Task: estimate the r2SCAN+rVV10 result for NaTlMgCl6 (space group P-31c).
Answer: m*_DOS (electrons) 1.2 mₑ, effective conduction band density of states (300 K) 3.2e+19 cm^-3, energy difference between the first and second conduction bands 0.03 eV, effective mass (holes) 7.1 mₑ, DOS effective mass m*_DOS (holes) 22 mₑ and effective density of states in the valence band at 300 K 2.6e+21 cm^-3

Task: estimate the r2SCAN meta-GGA result for monoclinic Ag3As2O8 (space group P21/c, No. 14).
Answer: m*_DOS (electrons) 3.8 mₑ, effective conduction band density of states (300 K) 1.9e+20 cm^-3, gap to the next-higher conduction band in the same spin channel 0.00 eV, energy offset to the CBM of the other spin channel 0.07 eV, effective mass (holes) 2.3 mₑ and DOS effective mass m*_DOS (holes) 3.5 mₑ